DFT results

| Crystal | Space group | Functional | Result |
|---|---|---|---|
| delafossite LaCuO2 | R-3m | PET-OMAD-S (machine-learned potential) | volume of the conventional unit cell (hexagonal axes) 216.1 Å³; number of formula units Z 3; volume per atom 18.01 Å³ |
| CsLi2Br3 | P-4m2 | PBEsol | volume of the conventional unit cell 173.8 Å³; number of formula units Z 1 |